| Compound | Symmetry | Functional | Remark | Computed band-gap energy [eV] |
|---|---|---|---|---|
| VAu$_5$As | P4/mmm, #123 | DFT (r2SCAN) | not the ground state | 0.0 |